Simulation summary

HSEsol run on AuCuAg in P3m1 finished: volume per atom = 15 A^3/atom
DFT-r2SCAN run on AlZr2 in I4/mcm finished: volume per atom = 21 A^3/atom
DFT-r2SCAN run on Ta3SrO6 in Immm finished: volume per atom = 12 A^3/atom
DFT-r2SCAN run on Y4PtZn in F-43m finished: volume per atom = 26 A^3/atom